First-principles data

Fm-3m Cu(111) on Cmc21 Si2N2O(010), fit 2 by r²SCAN+rVV10 (remark: this method failed a lab check: work of separation) => interfacial work of separation 1.74 J/m2
KPrCr2O8 (P-3m1) by r²SCAN shifted to the HSE06 gap => RI (long-wavelength limit) 1.89, high-frequency relative permittivity 3.56, n(589 nm) 1.96, double refraction at long wavelengths 0.046, birefringence (λ = 589 nm) 0.042, V-number 16
ZnBeGe₂N₄ (I4̄) by r²SCAN => n (E ⊥ c) 2.290, index of refraction for c-polarized light 2.319
Mg-Ag-Cu compound MgAg₂Cu (I4/mmm) by PET-MAD-S 1.6 (machine-learned potential) (remark: without LO-TO splitting) => ω_max(Γ) 259 1/cm
Ti-Ag-Al compound Ti₄AgAl₅ (P4/mmm), (1 1 0) surface, film thickness 8.0 Å by HSE => WF 4.2 eV
Y-Co-Pt compound Y₁₂Co₆Pt (Im3̄) by r²SCAN => mean atomic volume 23 Å³ per atom
WFe2P12 (Pbcn), dilute Al solute by r²SCAN (remark: it replaces Fe; with a chemical potential of -1.81 eV for the replaced atom) => ΔH_sol (elemental solute reference) -0.70 eV
Rb₂Pt₃Se₂S₂ (Fmm2), 1/1 superlattice by r²SCAN => hole conductivity effective mass (directional harmonic mean) 0.920 m0
strontium rhodium oxide Sr₂RhO₅ (Pna2₁) by r²SCAN => shear modulus of elasticity 49 GPa, Young modulus 124 GPa
cesium yttrium cadmium selenide CsYCdSe₃ (Cmcm), cobalt-for-yttrium substitution (Co_Y), under the most favorable growth conditions for the defect by r²SCAN+rVV10 with HSE06 band edges => formation energy for EF in the middle of the band gap 1.07 eV
double perovskite Sr₂NdTaO₆, lithium-for-strontium substitution (Li_Sr) by DD-RSH-CAM (remark: further charges may be stable; 4f levels left out) => charge-state transition level (+1/−1) referenced to the VBM 1.84 eV, charge-state transition level (+1/−1) under the CBM 4.80 eV
CoCuP (P4/nmm) by r²SCAN with spin–orbit coupling => μ₀M_spin 0.14 T
β-Ga₂O₃/β-(AlₓIn₁₋ₓ)₂O₃ (x = 0.75) heterojunction on a (010) β-Al₁.₅In₀.₅O₃ substrate by a dielectric-dependent hybrid with spin–orbit coupling => ΔEc (second layer relative to the first layer) 0.811 eV, calculated bandgap of the first layer 5.055 eV, calculated bandgap of the second layer 6.116 eV
Zr3Al3N (Fd-3m) by HSE => Λ at κ_cum/κL = 0.5 (HSE06 phonon BTE, 300 K) 68.2 nm, 4ph share of the total scattering rate of heat-carrying phonons at 300 K (HSE06 phonon BTE) 3.6 %
TlSrSb₃Si₂O₁₃ (P3̄1m) by rev-vdW-DF2 => ΔHf -2.1 eV atom⁻¹
SrPdTeO6 (P312) by r²SCAN => average Bader volume of Sr 17.7 Å3, average Bader volume of Pd 11.1 Å3, average Bader volume of Te 8.7 Å3, average Bader volume of O 14.9 Å3